compound & space group & case & method & remark & result \\
\hline
tetragonal Sc₅Co₂Au & No. 140 & - & r2SCAN meta-GGA & - & shear modulus 13.9 GPa; elastic modulus 39.4 GPa; Poisson's ratio σ 0.42; density 5.93 g/cm3; bulk modulus (K) 80.9 GPa; A^U 4.1 \\
a-Hf-Al-Zr-Si-O (cation ratio Hf:Al:Zr:Si = 60:21:11:8) & - & - & r²SCAN with HSE06's shift & a learned potential made the glass & calculated band gap energy by the Tauc method 5.576 eV; refractive index (633 nm) 1.988 \\
monoclinic Sc₃Mg₃In₂ & No. 6 & - & r2SCAN meta-GGA & - & second-order elastic constant C46 18.8 GPa \\
tetragonal FeSn₂Te₂F₂ & No. 115 & - & r2SCAN meta-GGA & - & spacing between the uppermost valence band and the next one of like spin 0.68 eV \\
rhombohedral Ac₂MgVO₆ & No. 148 & - & r²SCAN+U & - & electric field gradient (EFG) Vzz at vanadium nuclei -10.0 ×10²¹ V/m²; ηQ(V) 0.00; absolute value of the nuclear quadrupole coupling constant of vanadium 12.6 MHz; highest ν_NQR(V) 2.70 MHz; electric field gradient (EFG) Vzz at oxygen nuclei 1.32 ×10²¹ V/m²; ηQ(O) 0.66 \\
triclinic Hf₇TiO₁₆ & No. 1 & - & r2SCAN meta-GGA & - & shear modulus 102 GPa; elastic modulus 252 GPa; Poisson's ratio σ 0.24; density 9.78 g/cm3; bulk modulus (K) 147 GPa; A^U 0.85 \\
double perovskite Nd₂CoMnO₆ & - & at 600 K & r²SCAN+U & - & median heat-carrier MFP 26 nm; median speed of heat-carrying phonons 3.1 km/s; thermal-conductivity-weighted median phonon lifetime 6.6 ps \\
tetragonal BiCoC₃O₃ & No. 141 & Zr substitutional on Bi (Zr(Bi)) & the study of a defect (r²SCAN+rVV10, along one configuration coordinate) & - & FWHM of the defect emission band at 300 K 0.46 eV; Huang–Rhys parameter S of the defect center 4.9 \\
beta-ZnMoO₄ & - & (111) surface plane & r2SCAN meta-GGA & - & surface energy σ 0.59 J m⁻² \\
triclinic CaGa₂Ge₂O₈ & No. 2 & - & r²SCAN+rVV10 & - & calculated band gap 3.89 eV \\
low-temperature Li₃AsO₄ & - & - & r2SCAN meta-GGA & - & occupation n_4s per As atom 0.5; DOS-weighted average of E − E_VBM over occupied As 4s states -7.39 eV; occupation n_4p per As atom 1.2; DOS-weighted average of E − E_VBM over occupied As 4p states -3.91 eV; occupation n_2p per O atom 5.1; DOS-weighted average of E − E_VBM over occupied O 2p states -1.60 eV \\
orthorhombic YO(NO₃) & No. 54 & at 300 K & r²SCAN+rVV10 & - & cutoff frequency for 50% of the phonon heat transport in 100 nm grains 109 1/cm; cutoff frequency for 90% of the phonon heat transport in 100 nm grains 477 1/cm \\